DFT results

When Ti2NbAl9 [C2/m] is calculated with r2SCAN, the cell volume V is 375.8 Å³, the number of formula units Z is 2 and the volume per atom is 15.66 Å³.

We ran HSE06 on In3AuAs4 [I-42m] and found that its cell volume V is 439.4 Å³ and its number of atoms in the cell is 16.

When Au1 Co1 In4 [P4/mmm] is calculated with HSE06, the cell volume V (6 atoms) is 128.5 Å³.

When Cr1 Li2 Mo1 O4 [Pmc2₁] is calculated with r2SCAN+rVV10, the cell volume V is 142.2 Å³ and the number of formula units Z is 2.

When rock-salt ZnTe [Fm-3m] is calculated with PBE, the cell volume V (Z = 4) is 192.2 Å³.

When Al3 Ga1 N4 [P3m1] is calculated with PBEsol, the cell volume V is 85.52 Å³ and the number of formula units Z is 1.

When C48 Cr47 Si1 [P6̄2m] is calculated with PBEsol, the cell volume V is 773.8 Å³ and the number of atoms in the cell is 96.

When Nb3 S4 Se4 Ti1 [P3m1] is calculated with r2SCAN+D3(BJ), the cell volume V is 251.5 Å³ and the number of formula units Z is 1.

When K1 P3 Rh5 [Cmcm] is calculated with r2SCAN, the cell volume V is 581.4 Å³, the number of atoms in the cell is 36 and the volume per atom is 16.15 Å³.

When Bi1 I1 Zn1 [Cmcm] is calculated with vdW-DF3-opt2, the cell volume V (Z = 4) is 429.1 Å³.

When As3 Li2 Ni4 P1 [Amm2] is calculated with PBEsol, the cell volume V is 287.3 Å³ and the number of atoms in the cell is 20.

We ran PBEsol on Si7 Ti9 [I4̄2m] and found that its cell volume V (32 atoms) is 466.6 Å³ and its volume per atom is 14.58 Å³.

When Ge2 Pd1 Sr1 Zn1 [I4̄m2] is calculated with PBE, the cell volume V is 203.9 Å³ and the number of formula units Z is 2.

When Cu1 Hg2 In1 Se4 [I4̄] is calculated with BEEF-vdW, the cell volume V (Z = 2) is 461.9 Å³.

We ran MACE-MPA-0 (machine-learned potential) on Cu2 Ni1 Ti1 [F4̄3m] and found that its cell volume V is 202.2 Å³ and its number of formula units Z is 4.

When Ir1 Ru2 V3 [C2/m] is calculated with HSE06, the cell volume V is 160.6 Å³ and the number of atoms in the cell is 12.